SrNiGe2 (strontium nickel germanide) (space group Cmcm), (010) face, outermost layer Ge, subsurface Sr by r2SCAN => outward relaxation of surface Ge atoms relative to the slab center -0.36 angstrom
intermetallic Ta2MoTc (space group Fm-3m) by r2SCAN => magnetization M 0.00 μB per atom